DFT results

Compound	Functional	Remark	Result	experiment
Al-ended γ-LiAlO2-structured LiAlO2 (101)/Ag (111) interface	r²SCAN+rVV10	this method failed a lab check: a work of adhesion's change between two substrates	reversible work per unit area to separate the interface into two free surfaces 0.94 J/m²; interfacial work of adhesion (bounded above by 2γ of the metal) 0.94 J/m²; Young's contact angle 104 °	-
cubic YN (100) covered by rhombohedral InSe (0001)	r²SCAN+rVV10	-	work per unit area to separate the interface into two free surfaces 0.49 J/m²; minimum distance across the interface d_min 3.14 Å; potential step due to the interface dipole 0.70 eV	-
rock salt-structured CaO (001)/Ni (111) interface	r²SCAN+rVV10	this method failed a lab check: a work of adhesion's change between two substrates	reversible work per unit area to separate the interface into two free surfaces 0.99 J/m²; interfacial work of adhesion (bounded above by 2γ of the metal) 0.99 J/m²; Young's contact angle 127 °	Ni on CaO: work of adhesion = 0.697 J/m² (liquid metal, sessile drop)
fcc Al (111) covered by orthorhombic Ti9Se2 (010)	r²SCAN+rVV10	-	work per unit area to separate the interface into two free surfaces 2.10 J/m²; minimum distance across the interface d_min 2.69 Å; CPD -0.12 eV	-
hexagonal MoSe2 (0001) covered by trigonal SnS2 (0001)	r²SCAN+rVV10	-	work per unit area to separate the interface into two free surfaces 0.261 J/m²; minimum distance across the interface d_min 3.51 Å; potential step due to the interface dipole 0.289 eV	-
orthorhombic AlGaN2 (010) [wurtzite (10-10)] covered by tetragonal ZnF2 (110)	r²SCAN+rVV10	-	work per unit area to separate the interface into two free surfaces 1.46 J/m²; minimum distance across the interface d_min 1.87 Å; potential step due to the interface dipole 1.48 eV	-
orthorhombic YCuS2 (100) covered by rhombohedral LiPb (10-11)	r²SCAN+rVV10	this method failed a lab check: work of separation	work per unit area to separate the interface into two free surfaces 0.72 J/m²	-
Pm-3m PrMg(100) on P63/mmc MoSe2(0001)	r²SCAN+rVV10	this method failed a lab check: work of separation	work per unit area to separate the interface into two free surfaces 1.32 J/m²	-
HfO2 (110) (polar orthorhombic hafnia type)/Ni (001) interface	r²SCAN+rVV10	this method failed a lab check: a work of adhesion's change between two substrates	reversible work per unit area to separate the interface into two free surfaces 2.14 J/m²; interfacial work of adhesion (bounded above by 2γ of the metal) 2.14 J/m²; Young's contact angle 105 °	-
tetragonal CuAlS2 (101) covered by hexagonal BeO (11-20)	r²SCAN+rVV10	-	work per unit area to separate the interface into two free surfaces 0.348 J/m²; minimum distance across the interface d_min 1.85 Å; potential step due to the interface dipole -2.12 eV	-
cubic ZnSe (110) covered by cubic LaPb3 (110)	r²SCAN+rVV10	this method failed a lab check: work of separation	work per unit area to separate the interface into two free surfaces 0.724 J/m²	-
tetragonal BaHI (001) covered by fcc Au (100)	r²SCAN+rVV10	this method failed a lab check: work of separation	work per unit area to separate the interface into two free surfaces 0.524 J/m²	-
tetragonal YB4 (100) covered by trigonal TiSe2 (0001)	r²SCAN+rVV10	-	work per unit area to separate the interface into two free surfaces 1.29 J/m²; minimum distance across the interface d_min 2.01 Å; CPD 1.71 eV	-
rhombohedral Bi2GeTe4 (0001) covered by orthorhombic CsCuO (110)	r²SCAN+rVV10	-	work per unit area to separate the interface into two free surfaces 0.30 J/m²; minimum distance across the interface d_min 3.82 Å	-
cubic MgAl2O4 (110) covered by ilmenite-type CaSnO3 (10-14)	r²SCAN+rVV10	-	work per unit area to separate the interface into two free surfaces 2.14 J/m²; minimum distance across the interface d_min 1.89 Å; potential step due to the interface dipole -0.47 eV	-
I-42d CaGeN2(110) on P21/m ZrSe3(001)	r²SCAN+rVV10	-	work per unit area to separate the interface into two free surfaces 0.387 J/m²; minimum distance across the interface d_min 3.09 Å; potential step due to the interface dipole -0.417 eV	-
I4/mmm NbGa3(001) on P-3m1 HfS2(0001)	r²SCAN+rVV10	this method failed a lab check: work of separation	work per unit area to separate the interface into two free surfaces 0.62 J/m²	-
Fm-3m TiN(100) on Pmmn Cu3Al(021), fit 2	r²SCAN+rVV10	-	work per unit area to separate the interface into two free surfaces 1.61 J/m²; minimum distance across the interface d_min 2.08 Å; CPD -1.95 eV	-
trigonal SrMg2As2 (0001) covered by hexagonal K3Sb (0001)	r²SCAN+rVV10	-	work per unit area to separate the interface into two free surfaces 0.480 J/m²; minimum distance across the interface d_min 2.82 Å; potential step due to the interface dipole -1.70 eV	-
cubic Li3Sb (110) covered by fcc Al (110)	r²SCAN+rVV10	this method failed a lab check: work of separation	work per unit area to separate the interface into two free surfaces 0.920 J/m²	-
tetragonal Cu2CdSnS4 (001) covered by cubic ScF3 (100)	r²SCAN+rVV10	-	work per unit area to separate the interface into two free surfaces 0.35 J/m²; minimum distance across the interface d_min 2.27 Å; potential step due to the interface dipole 0.03 eV	-
Cm B4C(010) on P-4m2 InGaSb2(100) [zincblende (110)]	r²SCAN+rVV10	-	work per unit area to separate the interface into two free surfaces 2.47 J/m²; minimum distance across the interface d_min 2.03 Å; potential step due to the interface dipole -0.41 eV	-
cubic K2PtCl6 (111) covered by orthorhombic P (010)	r²SCAN+rVV10	-	work per unit area to separate the interface into two free surfaces 0.263 J/m²; minimum distance across the interface d_min 3.35 Å; potential step due to the interface dipole -0.341 eV	-
tetragonal BaTiO3 (210) covered by rhombohedral MoB2 (10-14)	r²SCAN+rVV10	this method failed a lab check: work of separation	work per unit area to separate the interface into two free surfaces 1.62 J/m²	-
P6/mmm HfB2(0001) on Fm-3m DyH2(111)	r²SCAN+rVV10	-	work per unit area to separate the interface into two free surfaces 3.61 J/m²; minimum distance across the interface d_min 2.44 Å; CPD 3.27 eV	-
tetragonal ZnSiAs2 (110) covered by TiSi2 (001) (Fddd)	r²SCAN+rVV10	this method failed a lab check: work of separation	work per unit area to separate the interface into two free surfaces 1.42 J/m²	-
cubic LaRh2 (111) covered by monoclinic NbSb2 (10-1)	r²SCAN+rVV10	-	work per unit area to separate the interface into two free surfaces 2.21 J/m²; minimum distance across the interface d_min 2.52 Å; CPD 1.62 eV	-
trigonal SrGeTeO6 (0001) covered by fcc Au (111)	r²SCAN+rVV10	this method failed a lab check: work of separation	work per unit area to separate the interface into two free surfaces 0.429 J/m²	-
Td-TaIrTe4 (001) covered by hexagonal Ti (0001)	r²SCAN+rVV10	-	work per unit area to separate the interface into two free surfaces 1.85 J/m²; minimum distance across the interface d_min 2.60 Å; CPD 0.123 eV	-
Ibam SiS2(100) on F-43m AgI(111)B	r²SCAN+rVV10	-	work per unit area to separate the interface into two free surfaces 0.109 J/m²; minimum distance across the interface d_min 2.66 Å; potential step due to the interface dipole -0.984 eV	-
cubic SrTiO3 (110) covered by orthorhombic SnS (100)	r²SCAN+rVV10	-	work per unit area to separate the interface into two free surfaces 0.457 J/m²; minimum distance across the interface d_min 2.31 Å; potential step due to the interface dipole 0.130 eV	-
rhombohedral CaCN2 (01-12) covered by SiC (110) (F-43m)	r²SCAN+rVV10	-	work per unit area to separate the interface into two free surfaces 1.17 J/m²; minimum distance across the interface d_min 1.87 Å; potential step due to the interface dipole 2.58 eV	-